Computed values

| compound | symmetry | system | method | remark | result |
|---|---|---|---|---|---|
| Li2WBr6 | R-3 | - | r2SCAN+U+rVV10 | - | Vzz at the Br nucleus 25.5 ×10²¹ V/m²; Br quadrupolar asymmetry parameter ηQ 0.24; Br quadrupolar coupling magnitude 190 MHz; position of the highest-frequency peak in the bromine NQR spectrum 96.0 MHz |
| Sc4RhPd5 | C2/m | - | r2SCAN | - | number of electrons in occupied 3d states per Sc atom 1.7; normalized first moment of the occupied Sc 3d projected density of states about EF -2.75 eV; number of electrons in occupied 4d states per Rh atom 8.5; normalized first moment of the occupied Rh 4d projected density of states about EF -2.61 eV; number of electrons in occupied 4d states per Pd atom 9.3; normalized first moment of the occupied Pd 4d projected density of states about EF -3.62 eV |
| Na2Sb4O7 | C2/c | interstitial H | r2SCAN with HSE06 band edges | further charges may be stable | (+/-) thermodynamic transition level above the valence band edge 2.64 eV; (+/-) thermodynamic transition level below the conduction band edge 1.40 eV |
| monoclinic hafnia | P2_1/c, #14 | oxygen divacancy (V_O–V_O) | PBE0 | - | (2-/3-) thermodynamic transition level above the valence band edge 6.02 eV |
| Cu2Ga2Te3S | C2, #5 | at a temperature of 600 K | r2SCAN+rVV10 | - | κL 3.6 W m-1 K-1; phonon thermal conductivity of the isotopically pure crystal 3.6 W m-1 K-1; lattice thermal conductivity at a crystallite size of 100 nm 2.2 W m-1 K-1; lattice thermal diffusivity 2.1 mm²/s; isochoric volumetric heat capacity 1.66 MJ/(m³ K); heat-capacity-weighted mean anharmonic linewidth relative to frequency (%) 3.8 |
| Cs4RbF5 | I4/m, #87 | - | r2SCAN | - | energy above the convex hull 5 meV atom⁻¹; E_coh per atom 3.64 eV per atom; ρ_calc 4.51 g cm⁻³ |
| AmTl9Po6 | I4/m, #87 | - | r2SCAN+rVV10 | - | magnetic polarization J 0.13 T; P(EF) 74 % |
| Rh5CuAl4 | P4/mmm, #123 | neutral Al-on-Cu antisite, supercell size: 40 atoms | r2SCAN+SOC | - | DOS near EF (about ±0.4 eV) 0.271 states/eV per atom |